First-principles data

We ran r2SCAN on ZnAs in P1̄ and found that its C44 is 18.3 GPa, its C55 is 20.5 GPa, its C66 is 42.4 GPa, its C14 is 5.8 GPa, its C15 is 5.0 GPa and its C16 is 3.2 GPa. We ran r2SCAN with HSE06 band edges on Mn on Ta's site in KNaNdTaO5 in P4/nmm (in the growth that favours it most) (remark: further charges may be stable) and found that its formation energy in the -1 charge state with the Fermi level at the valence band maximum is 2.53 eV and its formation energy in the -2 charge state with the Fermi level at the valence band maximum is 6.35 eV. We ran LC-ωPBE on a neutral interstitial lithium atom in TlGeSbBr₆ in P312 (27-atom host supercell) and found that its calculated largest spacing between adjacent energy levels near the Fermi level is 3.483 eV, its total spin moment per cell is 1 μB and its highest spin moment of any atom is 0.138 μB. When CuCr(PO₄)₂ in P2₁/m is calculated with r2SCAN+U, the shear modulus G is 61.3 GPa, the E-modulus is 146 GPa, the Poisson coefficient is 0.19, the density ρ is 3.99 g cm⁻³, the bulk modulus −V(∂P/∂V) is 78.4 GPa and the elastic anisotropy index Aᵁ is 0.20. We ran rVV10 on C₂₆H₁₂Se₈ in P1̄ (with the lattice vectors of C₂₆H₁₂S₈) and found that its calculated E_g is 1.04 eV. We ran r2SCAN on Mg₅Ir₂AgIn₂ in P4/mbm and found that its Mg–Ir nearest-neighbor distance is 2.65 Å, its Ir–In nearest-neighbor distance is 2.79 Å and its Mg–Ag nearest-neighbor distance is 2.96 Å. We ran r2SCAN with HSE06 band edges on a crystalline Ir₃Ta gate on amorphous HfO₂ (remark: a learned potential made the glass; doubtful) and found that its p-type SBH is 3.417 eV. We ran r2SCAN+rVV10 on NiWO₄(010) covered by LaNi₂(111) and found that its shortest nearest-neighbour distance across the interface is 1.96 Å. When Y₂BiTe in R3̄m is calculated with SevenNet-l3i5 (machine-learned potential), the Hill shear modulus is 21.26 GPa, the Hill Young's modulus E_H is 56.23 GPa, the elastic stiffness coefficient c11 is 84.42 GPa, the elastic stiffness coefficient c12 is 33.14 GPa, the elastic stiffness coefficient c13 is 45.23 GPa and the elastic stiffness coefficient c33 is 60.77 GPa. We ran r2SCAN+rVV10 with HSE06 band edges on beryllium at the boron position in CaB₅O₈(OH)·H₂O in P2₁/c (at (0.09, 0.15, 0.55), Wyckoff 4e, for the growth condition that minimizes the defect's E_f) (remark: further charges may be stable) and found that its formation energy in the 0 charge state with the Fermi level at the valence band maximum is 2.78 eV and its formation energy in the -1 charge state with the Fermi level at the valence band maximum is 4.09 eV. When CaLaCuS3 in Pnma is calculated with HSE06, the calculated E_g is 1.93 eV. We ran r2SCAN on Ti₃Nb₂B₆ in Cmmm and found that its R(450 nm) is 47 %, its R(550 nm) is 48 %, its R(633 nm) is 48 % and its R(650 nm) is 48 %. When Sr₃Te₂Se in P3̄m1 is calculated with HSE06, the calculated smallest direct band-gap energy E_g,dir is 3.21 eV, the calculated electronic band gap E_g with SOC included is 2.19 eV and the calculated direct band gap with SOC is 3.04 eV. We ran r2SCAN on K₂NaNpO₄ in P2/m and found that its effective density of states in the valence band at 300 K is 1.4e+21 cm⁻³, its splitting between the top valence band and the next same-spin band is 0.50 eV and its energy separation between the spin-up and spin-down valence-band maxima is 1.78 eV. We ran r2SCAN on MoNiP in P6̄2m and found that its EFG tensor eigenvalue V_zz for Mo is -6.62 ×10²¹ V/m², its EFG asymmetry (Mo) is 0.71, its Mo NQCC (absolute value) is 3.52 MHz, its highest Mo NQR frequency is 0.977 MHz, its EFG tensor eigenvalue V_zz for Ni is 0.63 ×10²¹ V/m² and its EFG asymmetry (Ni) is 0.72. When SrGaAs in Pnma is calculated with r2SCAN+rVV10, the one-dimensional rms displacement of Sr atoms at 298 K is 0.102 Å, the one-dimensional rms displacement of Ga atoms at 298 K is 0.102 Å and the one-dimensional rms displacement of As atoms at 298 K is 0.096 Å.